Calculated properties

compound & symmetry & theory & result & experiment \\
\hline
tetragonal KCdIn6 & P4/mmm, No. 123 & r2SCAN meta-GGA & energy above hull 0.0 meV/atom; cohesive energy 2.20 eV/atom; states at Fermi level 0.28 per eV per atom; unenhanced Sommerfeld coefficient 5.36 mJ/(mol K²); density 5.94 g/cm³ & - \\
monoclinic Sn3AsSe2 & C2/c, No. 15 & r2SCAN+rVV10 & energy above hull 56 meV/atom; cohesive energy 3.44 eV/atom; states at Fermi level 0.37 per eV per atom; unenhanced Sommerfeld coefficient 5.16 mJ/(mol K²); density 6.38 g/cm³; formation energy with spin-orbit coupling -0.286 eV/atom & - \\
triclinic SrLa4Co2 & P-1, No. 2 & r2SCAN meta-GGA & energy above hull 102 meV/atom; cohesive energy 3.80 eV/atom; states at Fermi level 0.68 per eV per atom; unenhanced Sommerfeld coefficient 11.27 mJ/(mol K²); density 5.25 g/cm³ & - \\
trigonal K2Hg7 & P-3m1, No. 164 & r2SCAN meta-GGA & energy above hull 0.0 meV/atom; cohesive energy 0.80 eV/atom; states at Fermi level 0.32 per eV per atom; unenhanced Sommerfeld coefficient 6.75 mJ/(mol K²); density 9.29 g/cm³; formation energy with spin-orbit coupling -0.254 eV/atom & - \\
La11Pd4Ag9 & Cmmm & r2SCAN meta-GGA & energy above hull 16 meV/atom; cohesive energy 4.01 eV/atom; states at Fermi level 0.79 per eV per atom; unenhanced Sommerfeld coefficient 44.9 mJ/(mol K²); density 7.78 g/cm³ & - \\
tetragonal Pd5PbSi & P4/mmm, No. 123 & r2SCAN meta-GGA & energy above hull 0.0 meV/atom; cohesive energy 4.50 eV/atom; states at Fermi level 0.15 per eV per atom; unenhanced Sommerfeld coefficient 2.38 mJ/(mol K²); density 11.27 g/cm³; formation energy with spin-orbit coupling -0.485 eV/atom & - \\
hexagonal VAs (vanadium monoarsenide) & P-6m2, No. 187 & r2SCAN meta-GGA & energy above hull 147 meV/atom; cohesive energy 4.28 eV/atom; states at Fermi level 0.30 per eV per atom; unenhanced Sommerfeld coefficient 1.42 mJ/(mol K²); density 6.97 g/cm³ & VAs (Pnma): density = 6.28 g/cm³ \\
orthorhombic CaY2Zn2 & Cmcm, No. 63 & r2SCAN meta-GGA & energy above hull 73 meV/atom; cohesive energy 2.89 eV/atom; states at Fermi level 0.69 per eV per atom; unenhanced Sommerfeld coefficient 8.10 mJ/(mol K²); density 4.56 g/cm³ & - \\
Mn2TiSe4 & Cm & r2SCAN meta-GGA & energy above hull 47 meV/atom; cohesive energy 4.08 eV/atom; states at Fermi level 0.10 per eV per atom; unenhanced Sommerfeld coefficient 1.68 mJ/(mol K²); density 5.33 g/cm³ & - \\
LaPd5Al2 & I4/mmm & r2SCAN meta-GGA & energy above hull 0.0 meV/atom; cohesive energy 4.85 eV/atom; states at Fermi level 0.29 per eV per atom; unenhanced Sommerfeld coefficient 5.44 mJ/(mol K²); density 9.11 g/cm³ & - \\
tetragonal LaCo2GeB & I4mm, No. 107 & r2SCAN meta-GGA & energy above hull 81 meV/atom; cohesive energy 5.11 eV/atom; states at Fermi level 0.53 per eV per atom; unenhanced Sommerfeld coefficient 6.20 mJ/(mol K²); density 7.40 g/cm³ & - \\
NdMg2 & Fd-3m & r2SCAN meta-GGA & energy above hull 8 meV/atom; states at Fermi level 0.94 per eV per atom; unenhanced Sommerfeld coefficient 6.66 mJ/(mol K²); density 3.92 g/cm³ & - \\